## cubic InPd<sub>3</sub> in Pm-3m
r²SCAN results
N(E<sub>F</sub>): 0.75 per eV per atom

## hexagonal CrGa<sub>3</sub>Ge<sub>2</sub>Y<sub>3</sub> in P-62m
r²SCAN results
N(E<sub>F</sub>): 0.21 per eV per atom

## orthorhombic CGeTa<sub>3</sub> in Cmcm
r²SCAN results
N(E<sub>F</sub>): 0.36 per eV per atom

## orthorhombic Au<sub>3</sub>Ca<sub>8</sub>Pt<sub>2</sub> in Cmmm
r²SCAN results
N(E<sub>F</sub>): 0.54 per eV per atom

## rhombohedral AlGa<sub>4</sub>Zn<sub>3</sub> in R-3m
r²SCAN results
N(E<sub>F</sub>): 0.33 per eV per atom

## rhombohedral Ir<sub>2</sub>SrZn in R-3m
r²SCAN results
N(E<sub>F</sub>): 0.73 per eV per atom

## orthorhombic AsPd<sub>4</sub>Sn in Pnma
r²SCAN results
N(E<sub>F</sub>): 0.29 per eV per atom

## tetragonal BiGePd<sub>5</sub> in P4/mmm
r²SCAN results
N(E<sub>F</sub>): 0.39 per eV per atom

## La2Pd3AuSi4 in P-4m2
r²SCAN results
N(E<sub>F</sub>): 0.40 per eV per atom

## Ca2PdPt3 in R-3m
r²SCAN results
N(E<sub>F</sub>): 0.65 per eV per atom

## tetragonal Bi<sub>2</sub>Hf<sub>4</sub>V in I4/mcm
r²SCAN results
N(E<sub>F</sub>): 0.73 per eV per atom

## Ti2MnIr in P4/mmm
r²SCAN results
N(E<sub>F</sub>): 0.16 per eV per atom

## Y3Cu2Ge3 in Cmcm
r²SCAN results
N(E<sub>F</sub>): 0.36 per eV per atom

## MgFeZn in Imma
r²SCAN results
N(E<sub>F</sub>): 0.47 per eV per atom

## hexagonal As<sub>3</sub>Mo<sub>3</sub>Rb<sub>2</sub> in P-6m2
r2SCAN+rVV10 results
N(E<sub>F</sub>): 0.35 per eV per atom

## monoclinic Se<sub>6</sub>Sn<sub>3</sub>Y in P2<sub>1</sub>/m
r2SCAN+rVV10 results
N(E<sub>F</sub>): 0.28 per eV per atom

## PdCu6Au in P-6m2
r²SCAN results
N(E<sub>F</sub>): 0.27 per eV per atom

## hexagonal dichromium phosphide in P-62m
r²SCAN results
N(E<sub>F</sub>): 0.59 per eV per atom

## cubic MoV<sub>2</sub>W in F-43m
r²SCAN results
N(E<sub>F</sub>): 0.89 per eV per atom

## HgH in Fddd
r2SCAN+rVV10 results
N(E<sub>F</sub>): 0.071 per eV per atom

## monoclinic Ca<sub>2</sub>LaPt<sub>2</sub> in P2<sub>1</sub>/m
r²SCAN results
N(E<sub>F</sub>): 0.44 per eV per atom

## rhombohedral CoFe<sub>6</sub> in R-3
r²SCAN results
N(E<sub>F</sub>): 0.64 per eV per atom

## Ag4AuSb in Pm
r²SCAN results
N(E<sub>F</sub>): 0.26 per eV per atom

## monoclinic Fe<sub>3</sub>P<sub>4</sub>Pd in Pm
r²SCAN results
N(E<sub>F</sub>): 0.17 per eV per atom

## YIrGe in Pnma
r²SCAN results
N(E<sub>F</sub>): 0.32 per eV per atom

## orthorhombic Cr<sub>3</sub>Ni in Cmmm
r²SCAN results
N(E<sub>F</sub>): 0.68 per eV per atom

## MgNb2Ru5B2 in P4/mbm
r²SCAN results
N(E<sub>F</sub>): 0.54 per eV per atom

## rhombohedral BaCu<sub>2</sub>In in R-3m
r²SCAN results
N(E<sub>F</sub>): 0.53 per eV per atom

## hexagonal Al<sub>3</sub>NiY<sub>2</sub> in P6<sub>3</sub>/mmc
r²SCAN results
N(E<sub>F</sub>): 0.71 per eV per atom

## OsBr2Cl8 in C2/m
r2SCAN+rVV10 results
N(E<sub>F</sub>): 0.26 per eV per atom

## orthorhombic uranium tetraaluminide in Imma
r²SCAN results
N(E<sub>F</sub>): 0.33 per eV per atom

## RhInGe in P-62m
r²SCAN results
N(E<sub>F</sub>): 0.39 per eV per atom